1. C3H12GaN (R3m): r2SCAN+D3(BJ) conventional cell volume (hexagonal axes, Z = 3) 468.8 Å³, volume per atom 9.192 Å³
2. Ca5Ga6O14 (Cmc21): r2SCAN unit-cell volume 1356 Å³, number of atoms in the cell 100, volume per atom 13.56 Å³
3. Gd-Ni-Al compound GdNiAl3 (Pnma): PBE+U unit cell volume (Z = 4) 356.6 Å³, volume per atom 17.83 Å³
4. CrWB8 (chromium tungsten boride) (Pmmm): PBEsol unit-cell volume (10 atoms) 79.09 Å³, volume per atom 7.909 Å³
5. Li-Mg compound LiMg2 (P-3m1): PET-OMAD-S (machine-learned potential) unit cell volume (6 atoms) 129.9 Å³
6. ScTi2N (scandium titanium nitride) (Cmmm): PBEsol cell volume V 117.5 Å³, number of formula units Z 2, volume per atom 14.69 Å³
7. Ta4Mo3 (I4/mmm): r2SCAN-L unit cell volume (Z = 2) 238.2 Å³
8. Ga4HfGeSi2O14 (Cm): r2SCAN cell volume 504.5 Å³, number of atoms in the cell 44